DFT results

r2SCAN run on Hf3VIr12 (space group P4/mmm) finished: lightness in the CIE L*a*b* color space = 82, CIE a* = -1, b* = 3, C* = 3
r2SCAN+rVV10 run on triclinic pyridine iodine monochloride (space group P-1) finished: mean C Bader volume = 10.4 Å3, mean H Bader volume = 5.2 Å3, mean N Bader volume = 13.2 Å3, mean I Bader volume = 53.6 Å3, mean Cl Bader volume = 30.3 Å3
r2SCAN with HSE06 band edges run on monoclinic GaAl2P3 (space group Cc), substitutional Co impurity at the Ga site (Co_Ga) (remark: further charges may be stable) finished: N_unpaired (q = +1) = 1, N_unpaired (q = -1) = 3
PET-OMat-S (machine-learned potential) run on tetragonal SrCa2Cu (space group P4mm) finished: lowest zone-center optical phonon frequency (negative if imaginary) = 64.23 1/cm
HSE06+SOC run on GaSb/In0.0625Al0.4375Ga0.5As0.5Sb0.5 interface grown on GaSb(001) finished: band offset CBM(second layer) − CBM(first layer) = 0.0223 eV, band offset VBM(first layer) − VBM(second layer) = 0.341 eV, calculated bandgap of the first layer = 0.589 eV, calculated bandgap of the second layer = 0.952 eV
r2SCAN with HSE06 band edges run on orthorhombic zinc selenite (space group Pnma), H at an interstitial site (H_i), at the defect's most favorable μ limit finished: midgap formation energy = 1.78 eV
r2SCAN run on orthorhombic Sc5HfZn6 (space group Cmmm) finished: DOS(EF) = 0.69 per eV per atom
r2SCAN run on Ba3Al(BO3)3 (space group R-3), at 300 K finished: κ_lat = 3.2 W/m-K, κL (isotopically pure) = 3.2 W/m-K, phonon thermal conductivity for a grain size of 100 nm = 2.2 W/m-K, lattice component of thermal diffusivity = 1.5 mm²/s, heat capacity at constant volume (Cv) = 2.16 MJ/(m³ K), heat-capacity-weighted anharmonic phonon linewidth as a percentage of frequency = 1.9
r2SCAN run on rhombohedral CmSb5O12 (space group R-3m) finished: distance to the convex hull = 5 meV atom⁻¹, energy of cohesion = 4.63 eV atom⁻¹, calculated density = 6.96 g cm⁻³, net magnetisation = 7 μB per formula unit, E_form (SOC) = -1.803 eV atom⁻¹
HSE06 run on orthorhombic ordered Mg0.5Hg0.5Te0.25Se0.75 (space group Fmm2) finished: V/N = 29.4 A^3/atom
r2SCAN run on Pt6Zn8Al (space group R-3) finished: interband part of Im ε(ω) at a photon energy of 0.5 eV = 78, interband part of Im ε(ω) at a photon energy of 0.75 eV = 54, interband part of Im ε(ω) at a photon energy of 1 eV = 35, interband part of Im ε(ω) at a photon energy of 1.25 eV = 24, interband part of Im ε(ω) at a photon energy of 1.5 eV = 15, interband part of Im ε(ω) at a photon energy of 2 eV = 8.9
r2SCAN run on orthorhombic Ta2Nb5Cr (space group Pbam) finished: PDOS(EF) of tantalum 5d orbitals per eV per atom of Ta = 0.81, PDOS(EF) of niobium 4d orbitals per eV per atom of Nb = 0.84, PDOS(EF) of chromium 3d orbitals per eV per atom of Cr = 0.70
r2SCAN run on orthorhombic mercury(II) sulfate (space group Pmn2_1) finished: a-axis hole effective mass = 1.2 m₀, c-axis hole effective mass = 1.4 m₀, hole effective mass along b = 1.9 m₀
HSE06 run on orthorhombic Rb4Cl3F (space group Cmmm) finished: calculated direct gap Eg^dir = 6.11 eV, calculated fundamental gap including spin–orbit effects = 6.10 eV
r2SCAN+SOC run on monoclinic C8H12CdN8O4 (space group P2_1/c) finished: r2SCAN band gap with spin-orbit coupling = 3.34 eV
r2SCAN+rVV10 run on hexagonal MoTe2 (0001) on cuprite Cu2O (111) finished: work of separation = 0.655 J/m^2, closest atomic contact across the interface = 2.62 Å, potential step due to the interface dipole = -0.656 eV
r2SCAN run on tetragonal K2HgSnTe4 (space group I-42m), gap: HSE06, wavelength: 589, thickness: 500 finished: calculated EP at the smallest direct gap = 0.68 eV
HSE06 run on rhombohedral Na3Ir2O6 (space group R-3) finished: size of the largest magnetic moment inside any iridium atomic sphere = 0.66 μ_B, size of the largest magnetic moment inside any oxygen atomic sphere = 0.19 μ_B
r2SCAN run on langasite-type barium tantalum gallium silicate finished: rms displacement of Ba along c at 298 K = 0.087 Å, Ba RMS displacement ⊥ c at 298 K = 0.084 Å, rms displacement of Ga along c at 298 K = 0.070 Å, Ga RMS displacement ⊥ c at 298 K = 0.074 Å, rms displacement of Ta along c at 298 K = 0.065 Å, Ta RMS displacement ⊥ c at 298 K = 0.071 Å
r2SCAN+rVV10 run on amorphous (HfO2)0.688(ZrO2)0.201(Y2O3)0.058(TiO2)0.053 (remark: a learned potential made the glass) finished: specific heat capacity in the harmonic approximation at 100 K = 0.130 J g⁻¹ K⁻¹, specific heat capacity in the harmonic approximation at 150 K = 0.196 J g⁻¹ K⁻¹, specific heat capacity in the harmonic approximation at 200 K = 0.249 J g⁻¹ K⁻¹, specific heat capacity in the harmonic approximation at 250 K = 0.288 J g⁻¹ K⁻¹, specific heat capacity in the harmonic approximation at room temperature = 0.316 J g⁻¹ K⁻¹, specific heat capacity in the harmonic approximation at 400 K = 0.352 J g⁻¹ K⁻¹
r2SCAN run on monoclinic ordered Ba1.5Sr0.5NF (space group Cm) finished: bulk-to-shear modulus ratio = 2.21, longitudinal acoustic velocity = 3.95 km/s, transverse sound velocity = 2.10 km/s, average elastic wave velocity vm = 2.34 km/s, Debye characteristic temperature = 249 K, theoretical minimum κL = 0.58 W/m-K
GLLB-SC run on Ga4NAs2Sb (space group I-42m), at 0.5 GPa finished: calculated smallest direct gap = 0.681 eV
r2SCAN run on monoclinic Ca5ZnO6 (space group C2/m) finished: r2SCAN-calculated gap in the absence of spin-orbit effects = 4.18 eV
r2SCAN+rVV10 run on monoclinic Cs2SnOS2 (space group C2/m) finished: distance to the convex hull = 80 meV atom⁻¹, energy of cohesion = 3.71 eV atom⁻¹, calculated density = 3.93 g cm⁻³, E_form (SOC) = -1.373 eV atom⁻¹